First-principles data

BaTa2O6 (space group P-31m) / PBEsol / polarization-averaged long-wavelength refractive index 2.012 / double refraction (n$_{e}$ − n$_{o}$) -0.276
KLiZnSe$_{2}$ (space group I-4m2) / PBEsol / polarization-averaged long-wavelength refractive index 2.305